In₄Mn (Im-3m)
functional: r²SCAN
energy above the hull (EAH): 0.0 meV/atom
E_coh: 2.61 eV per atom
total DOS at the Fermi energy: 0.38 per eV per atom
γ_band: 4.50 mJ/(mol K²)
mass density: 7.05 g cm⁻³

RbPb2Br5 (I4/mcm)
functional: r²SCAN+rVV10
constant-volume heat capacity (Cv, 50 K): 131.2 J/(mol K)
constant-volume heat capacity (Cv, 100 K): 176.8 J/(mol K)
constant-volume heat capacity (Cv, 200 K): 193.6 J/(mol K)
constant-volume heat capacity (Cv, 298 K): 196.8 J/(mol K)
constant-volume heat capacity (Cv, 600 K): 199.2 J/(mol K)
constant-volume heat capacity (Cv, 1000 K): 199.2 J/(mol K)